Computed values

PBE+D3(BJ) run on monoclinic S4SnTi (C2/m) finished: volume of the conventional unit cell = 245.4 Å³, number of formula units Z = 2
HSE06 hybrid DFT run on AlPS4 (P-42c) finished: conventional cell volume (12 atoms) = 347.4 Å³, volume per atom = 28.95 Å³